## Bi1 Ca3 P1 (Pm3̄m)
r2SCAN+rVV10 results
net moment: 0.00 μB per formula unit

## Mo1 Ni3 Ti4 (Cmmm)
r2SCAN results
remark: the magnetic order is undecided
net magnetic moment: 0.00 μB per formula unit